With DFT (LDA), we obtain for LiYSe2 (space group R-3m) a cell volume (hexagonal axes) of 259.2 Å³, a number of formula units Z of 3 and a volume per atom of 21.60 Å³.
With DFT-PBEsol, we obtain for FeMo (space group Pm-3m) a cell volume (Z = 1) of 26.15 Å³.
Calculations on La2BiAlO6 (space group P-6m2) with RPBE yield a cell volume (10 atoms) of 167.2 Å³.
With DFT-r2SCAN, we obtain for HfSnF8 (space group Cmmm) a cell volume of 262.2 Å³ and a number of formula units Z of 2.
Calculations on mercuric oxide (space group P3221) with MACE-MPA-0+D3(BJ) (machine-learned potential) yield a cell volume of 101.1 Å³ and a number of atoms in the cell of 6.
Calculations on ZrScFePd (space group I4/mmm) with HSEsol (remark: doubtful) yield a cell volume of 277.5 Å³ and a number of formula units Z of 4.
With PET-OMat-S (machine-learned potential), we obtain for Cd4Pb2SSe5 (space group P3m1) a cell volume of 386.8 Å³ and a number of atoms in the cell of 12.
With DFT-PBEsol, we obtain for Pt2CuGa (space group P4/mmm) a cell volume (4 atoms) of 55.14 Å³.
With DFT-r2SCAN, we obtain for Ba2La2O5 (space group C2/m) a cell volume of 354.3 Å³ and a number of atoms in the cell of 18.
With DFT-r2SCAN, we obtain for SmHO (space group F-43m) a cell volume (12 atoms) of 160.7 Å³ and a volume per atom of 13.39 Å³.
With DFT-r2SCAN, we obtain for BaScMgPt2 (space group I-4m2) a cell volume of 234.8 Å³, a number of atoms in the cell of 10 and a volume per atom of 23.48 Å³.
With DFT-r2SCAN, we obtain for Ba2Mn3CoAs4 (space group Ibam) a cell volume of 909.6 Å³ and a number of atoms in the cell of 40.